{"formula": "AuCuS", "sg": "Cmcm", "xc": "r2SCAN meta-GGA", "remark": "with spin-orbit coupling", "energy above the lowest-energy combination of other phases [meV atom⁻¹]": 48}
{"formula": "AlOs2Ho2", "sg": "Immm", "xc": "r2SCAN meta-GGA", "energy above the lowest-energy combination of other phases [meV atom⁻¹]": 28}
{"formula": "Pd5CoSi2", "sg": "P2_1/m", "xc": "r2SCAN meta-GGA", "energy above the lowest-energy combination of other phases [meV atom⁻¹]": 88, "electronic DOS g(EF) [per eV per atom]": 0.29}
{"formula": "Gd3Ir2Te", "sg": "Pmn21", "xc": "r²SCAN+rVV10", "remark": "with spin-orbit coupling", "energy above the lowest-energy combination of other phases [meV atom⁻¹]": 40}
{"formula": "Zr3Hf6CsN12", "sg": "P31m", "xc": "r2SCAN meta-GGA", "energy above the lowest-energy combination of other phases [meV atom⁻¹]": 50, "electronic DOS g(EF) [per eV per atom]": 0.21}
{"formula": "Sn3InSb", "sg": "C2/m", "xc": "r²SCAN+rVV10", "energy above the lowest-energy combination of other phases [meV atom⁻¹]": 59, "electronic DOS g(EF) [per eV per atom]": 0.01}
{"formula": "Be3Ac4O9", "sg": "Aem2", "xc": "r2SCAN meta-GGA", "energy above the lowest-energy combination of other phases [meV atom⁻¹]": 29}
{"formula": "Ir3CoTc6", "sg": "P2_1/m", "xc": "r2SCAN meta-GGA", "energy above the lowest-energy combination of other phases [meV atom⁻¹]": 32, "electronic DOS g(EF) [per eV per atom]": 0.60}
{"formula": "MoB3As5", "sg": "P3m1", "xc": "r2SCAN meta-GGA", "energy above the lowest-energy combination of other phases [meV atom⁻¹]": 57}
{"formula": "NiN2O2F4", "sg": "C2/m", "xc": "r²SCAN+rVV10", "energy above the lowest-energy combination of other phases [meV atom⁻¹]": 29}
{"formula": "Al8Si15As9", "sg": "P-4m2", "xc": "r2SCAN meta-GGA", "energy above the lowest-energy combination of other phases [meV atom⁻¹]": 40, "electronic DOS g(EF) [per eV per atom]": 0.12}
{"formula": "SiAs2Te4", "sg": "P4_2/m", "xc": "r²SCAN+rVV10", "remark": "with spin-orbit coupling", "energy above the lowest-energy combination of other phases [meV atom⁻¹]": 42}
{"formula": "Al12Ni7Na10O36", "sg": "C2", "xc": "r2SCAN meta-GGA", "energy above the lowest-energy combination of other phases [meV atom⁻¹]": 38}